Simulation summary

monoclinic Ti2K2Se5 (space group C2/c) was studied in r2SCAN+rVV10 shifted to the HSE06 gap, where its long-wavelength refractive index equals 2.72, its high-frequency dielectric constant ε∞ equals 7.41, its refractive index at 589 nm equals 3.97, its birefringence in the long-wavelength limit equals 0.197, its birefringence at a wavelength of 589 nm equals 1.311 and its photon energy hν at the 1 per micron onset of direct absorption equals 1.95 eV.